compound & symmetry & system & theory & result & measured \\
\hline
tetragonal Sr$_2$CuO$_2$Br$_2$ & I4/mmm & - & HSE06 & high-frequency dielectric constant 3.62 & - \\
tetragonal ScCu$_5$Zn$_2$ & P4/mmm & - & r2SCAN & unscreened Drude plasma energy 6.09 eV; lowest plasmon frequency 13.36 eV; LSPR quality factor −ε′/ε″ (λ = 633 nm) 0.88; solar absorptivity of the opaque material 33 %; luminous transmittance T$_{lum}$ for a 10 nm thin film 41 %; bandwidth of hyperbolic dispersion 0.00 eV & - \\
wurtzite-stannite Cu$_2$MgSiS$_4$(010) on orthorhombic Ca$_2$Si(001) & - & - & r2SCAN+rVV10 with HSE06 band edges & valence band discontinuity ΔE$_v$ (positive if higher in Cu$_2$MgSiS$_4$) -1.63 eV; conduction band discontinuity ΔE$_c$ (positive if higher in Cu$_2$MgSiS$_4$) 0.80 eV & - \\
tetragonal TaOsSb$_3$ & P$\bar{4}$c2 & - & r2SCAN & magnetization M 0.00 μB/atom & - \\
Li2NbOF5 & C2 & - & r2SCAN & energy above the hull (EAH) 23 meV atom⁻¹; crystal binding energy relative to isolated atoms 5.10 eV per atom; density 2.57 g cm⁻³ & Li2NbOF5 (Li2ZrF6 type, P-31m): density 3.8 g/cm³ (powder) \\
monoclinic Au$_4$GaSn$_2$Sb & P2/m & tin-119 Mössbauer spectra & r2SCAN & average Mössbauer isomer shift (IS) referenced to CaSnO$_3$ or SnO$_2$ 2.44 mm/s & - \\
monoclinic Sn$_2$P$_2$Se$_6$ & P2$_1$/c & I dopant on a Se site, Wyckoff site 4e at 0.1, 0.19, 0.94, growth conditions giving the lowest defect formation energy & r2SCAN+rVV10 with HSE06 band edges & defect formation energy E^f for a mid-gap Fermi level 1.58 eV & - \\
monoclinic Co$_2$HfNb$_4$Se$_{12}$ & C2/m & - & r2SCAN+rVV10 & saturation magnetization 0.017 T; spin polarization ratio at the Fermi level -6 % & - \\